formula & space group & theory & wavenumber of the lowest infrared-active vibration [1/cm] \\
\hline
monoclinic LiMnTiO₄ & C2/c & derived from displacements and Berry phases for the dielectric response (r²SCAN) & 13 \\